{"compound": "popovite (Cu5O2(AsO4)2)", "method": "r2SCAN+U", "unit cell volume [Å³]": 203.1, "number of formula units Z": 1}